compound, symmetry, method, result
barium calcium oxide BaCa₃O₄, Cmmm, rev-vdW-DF2, volume of the conventional unit cell 249.5 Å³; number of atoms in the cell 16; volume per atom 15.60 Å³
Zr4Pd4Cu4Ga2AlIn, I-42m, PBEsol, volume of the unit cell 505.0 Å³; number of formula units Z 2
fluorite-type ScH2, Fm-3m, r2SCAN, conventional cell volume 108.0 Å³; number of atoms in the cell 12
zirconium germanide Zr₂Ge, P-62m, r2SCAN, unit cell volume 183.1 Å³; number of atoms in the cell 9